Computed values

r²SCAN+SOC run on In3AlGa2P5Bi (No. 8) (remark: doubtful: it includes the strain energy of another functional's geometry) finished: formation energy = -0.34 eV per atom
DFT-r2SCAN run on Rh2CaO4 (No. 62) finished: formation energy = -1.66 eV per atom
DFT-PBEsol run on AlCu3 (No. 139) finished: formation energy = -0.20 eV per atom [expt.: AlCu3 (phase not stated): formation enthalpy -0.182 eV/atom (298 K)]
DFT-r2SCAN run on CrVP (No. 46) finished: formation energy = -0.64 eV per atom